DFT results

1. kurgantaite (SrCaB$_5$O$_9$Cl·H$_2$O): r²SCAN mass-specific isochoric heat capacity at 298 K 0.722 J g⁻¹ K⁻¹
2. Ca$_2$LaAgF$_8$ (I4/mmm): r²SCAN mass-specific isochoric heat capacity at 298 K 0.560 J g⁻¹ K⁻¹
3. K$_2$Te$_3$ (Pnma): r2SCAN+rVV10 mass-specific isochoric heat capacity at 298 K 0.266 J g⁻¹ K⁻¹
4. AuGaSe2 (Cc): r2SCAN+rVV10 mass-specific isochoric heat capacity at 298 K 0.223 J g⁻¹ K⁻¹